DFT results

Positive charge carriers (holes) in AsAu3S3 in R3c was studied in r2SCAN + SOC, where its Seebeck coefficient at 600 K (doping 1e+18 per cm³) equals 707 μV/K, its Seebeck coefficient at 600 K (doping 1e+19 per cm³) equals 510 μV/K, its Seebeck coefficient at 600 K (doping 1e+20 per cm³) equals 317 μV/K and its Seebeck coefficient at 600 K (doping 1e+21 per cm³) equals 151 μV/K. Within HSE06 + SOC, conduction-band electrons in B2CaRh2 in Fddd is found to have a Seebeck coefficient at 600 K (doping 1e+18 per cm³) of 7 μV/K, a Seebeck coefficient at 600 K (doping 1e+19 per cm³) of 7 μV/K, a Seebeck coefficient at 600 K (doping 1e+20 per cm³) of 6 μV/K and a Seebeck coefficient at 600 K (doping 1e+21 per cm³) of -4 μV/K. Conduction-band electrons in AgHg2InS4 in Cm was studied in HSE06 + SOC, where its Seebeck coefficient at 600 K (doping 1e+18 per cm³) equals -307 μV/K, its Seebeck coefficient at 600 K (doping 1e+19 per cm³) equals -135 μV/K and its Seebeck coefficient at 600 K (doping 1e+20 per cm³) equals -45 μV/K. Within r2SCAN + SOC, electrons in HfTe5 in Cmcm (remark: The undoped crystal's own electrons and holes change the coefficient by 10 μV/K or more up to 10¹⁹ per cm³ at 300 K, up to 10²⁰ at 600 K and up to 10²⁰ at 900 K, and the second set's often at heavier doping and lower temperature too. Those values hang on the gap, and on giving electrons and holes the same relaxation time. r2SCAN can close a real gap. HSE06 gives these bands a gap of 0.06 eV) is found to have a Seebeck coefficient at 600 K (doping 1e+18 per cm³) of -79 μV/K, a Seebeck coefficient at 600 K (doping 1e+19 per cm³) of -107 μV/K, a Seebeck coefficient at 600 K (doping 1e+20 per cm³) of -215 μV/K and a Seebeck coefficient at 600 K (doping 1e+21 per cm³) of -98 μV/K. Within HSE06 + SOC, conduction-band electrons in Hf3N2O3 in Cm is found to have a Seebeck coefficient at 600 K (doping 1e+18 per cm³) of -658 μV/K, a Seebeck coefficient at 600 K (doping 1e+19 per cm³) of -460 μV/K, a Seebeck coefficient at 600 K (doping 1e+20 per cm³) of -262 μV/K and a Seebeck coefficient at 600 K (doping 1e+21 per cm³) of -80 μV/K.